Computed values

Formula; Space group; Functional; Remark; Result
Ti2AgIn; P4/mmm; PBEsol+DMFT; -; Sommerfeld coefficient γ 20.416 mJ/(mol K²)
NaLiRhO3; C2/m; r2SCAN; -; "ΔE_hull 13 meV/atom; atomization energy per atom 4.26 eV atom⁻¹; density of states at the Fermi level 0.56 per eV per atom; unenhanced Sommerfeld coefficient γ 7.98 mJ/(mol K²); density 4.97 g/cc"
Ca2NiRhGa; Imm2; r2SCAN; -; "ΔE_hull 3 meV/atom; atomization energy per atom 3.92 eV atom⁻¹; density of states at the Fermi level 0.50 per eV per atom; unenhanced Sommerfeld coefficient γ 5.85 mJ/(mol K²); density 5.25 g/cc"
MgZnIn; F-43m; r2SCAN; -; "ΔE_hull 29 meV/atom; atomization energy per atom 1.97 eV atom⁻¹; density of states at the Fermi level 0.31 per eV per atom; unenhanced Sommerfeld coefficient γ 2.19 mJ/(mol K²); density 5.25 g/cc"
Li2Ni3Si; R-3m; PBEsol+DMFT; -; Sommerfeld coefficient γ 8.214 mJ/(mol K²)
Ti5WAl4; P4/mmm; r2SCAN; -; "ΔE_hull 67 meV/atom; atomization energy per atom 4.89 eV atom⁻¹; density of states at the Fermi level 0.52 per eV per atom; unenhanced Sommerfeld coefficient γ 12.3 mJ/(mol K²); density 5.48 g/cc; ΔE_f with SOC -0.312 eV atom⁻¹"
SmRh2; Fd-3m; r2SCAN; -; "ΔE_hull 0.0 meV/atom; density of states at the Fermi level 0.43 per eV per atom; unenhanced Sommerfeld coefficient γ 3.06 mJ/(mol K²); density 10.98 g/cc"
amorphous Sn67In24Zn9 oxide; -; r2SCAN+rVV10; a learned potential made the glass; "vibrational contribution to the entropy at 300 K 2.45 k_B per atom; zero-point energy (ZPE) 66.4 meV/atom"
Ti8C3N; P63mc; r2SCAN; -; "ΔE_hull 39 meV/atom; atomization energy per atom 6.32 eV atom⁻¹; density of states at the Fermi level 0.58 per eV per atom; unenhanced Sommerfeld coefficient γ 16.3 mJ/(mol K²); density 4.62 g/cc"
PuHI; P4/nmm; r2SCAN+rVV10; -; "ΔE_hull 3 meV/atom; atomization energy per atom 3.51 eV atom⁻¹; density of states at the Fermi level 0.20 per eV per atom; unenhanced Sommerfeld coefficient γ 1.44 mJ/(mol K²); density 9.22 g/cc; ΔE_f with SOC -0.913 eV atom⁻¹"
BaYbMgAs2; Cmc21; r2SCAN+rVV10; -; "ΔE_hull 0.0 meV/atom; atomization energy per atom 3.80 eV atom⁻¹; density of states at the Fermi level 0.30 per eV per atom; unenhanced Sommerfeld coefficient γ 3.50 mJ/(mol K²); density 5.89 g/cc; ΔE_f with SOC -1.309 eV atom⁻¹"
SrCuP; P-6m2; r2SCAN; -; entropy S at T = 298.15 K 99.00 J/(mol K)
sulvanite-type copper vanadium selenide (Cu3VSe4); -; r2SCAN; -; "lattice vibrational entropy at 50 K 33.6 J/(mol K); lattice vibrational entropy at 100 K 95.2 J/(mol K); lattice vibrational entropy at 200 K 199.2 J/(mol K); lattice vibrational entropy at 298 K 271.2 J/(mol K); lattice vibrational entropy at 600 K 405.6 J/(mol K); lattice vibrational entropy at 1000 K 506.4 J/(mol K)"
HfTaTi2N2; Pm; PBEsol+DMFT; -; Sommerfeld coefficient γ 7.752 mJ/(mol K²)
PtRhCu10; C2/m; PBEsol+DMFT; -; Sommerfeld coefficient γ 12.95 mJ/(mol K²)
Ti2Rh5Ga; Pbam; r2SCAN; -; "ΔE_hull 0.0 meV/atom; atomization energy per atom 5.77 eV atom⁻¹; density of states at the Fermi level 0.56 per eV per atom; unenhanced Sommerfeld coefficient γ 10.56 mJ/(mol K²); density 10.11 g/cc"